[AK13] Lu2S2Te (No. 71): computed smallest direct gap = 2.979 eV
[r2SCAN] CaRuO4F (C2/m): computed band gap = 0.25 eV
[r2SCAN+rVV10] Cu3Au(111)/CaWO4(001) interface (remark: this method failed a lab check: a work of adhesion's change between two substrates): work of separation = 0.480 J/m², work of adhesion (at most twice the metal's surface energy) = 0.476 J/m², contact angle = 135 degrees
[r2SCAN] Pd9Pt2Au (No. 123): magnetic moment = 0.25 μB per atom
[r2SCAN+rVV10] ZrSnTe3 (No. 62): distance to the next valence band = 0.00 eV
[HSE06] gallium nitride, complex of a Sc-for-Ga substitution and a Si-for-Ga substitution: net spin moment (charge +1) = 0 μB
[r2SCAN] Mg2PtAg (No. 47): electrons per atom (filled shells, Pt 5d) = 9.4, band centre from the Fermi level (filled shells, Pt 5d) = -3.41 eV, electrons per atom (filled shells, Ag 4d) = 9.9, band centre from the Fermi level (filled shells, Ag 4d) = -5.35 eV
[r2SCAN] Cu2ZnSnSeS3 (No. 1): elastic constant (C11) = 97.8 GPa, elastic constant (C12) = 61.0 GPa, elastic constant (C13) = 61.3 GPa, elastic constant (C22) = 98.0 GPa, elastic constant (C23) = 61.3 GPa, elastic constant (C33) = 99.2 GPa
[r2SCAN+rVV10] P4/mmm FePt(101) on P42/mnm CoF2(101): shortest distance across = 1.97 Å, interface dipole = -0.626 eV
[r2SCAN] Rh2CdGa (No. 123): colour CIELAB (L*) = 78, colour CIELAB (a*) = -1, colour CIELAB (b*) = 1, colour CIELAB (C*) = 1
[r2SCAN] CsRe3O6F10 (No. 2): electron mass (along [10−1]) = 12 m_e
[r2SCAN] La3CoAl3Si2 (No. 189): elastic constant (C11) = 107 GPa, elastic constant (C12) = 48.1 GPa, elastic constant (C13) = 57.7 GPa, elastic constant (C33) = 149 GPa, elastic constant (C44) = 77.9 GPa